According to HSE06 hybrid DFT, ordered LiTa0.5Nb0.5O3 [R3] has a computed smallest direct gap of 5.16 eV, a computed E_gap with SO coupling of 5.05 eV and a computed direct band gap with SOC of 5.12 eV.